First-principles data

barium cerium oxide BaCe2O4 [Pnma]
functional: r2SCAN+U
Ba-projected mean phonon frequency: 99 cm^-1
Ce-projected mean phonon frequency: 137 cm^-1
O-projected mean phonon frequency: 305 cm^-1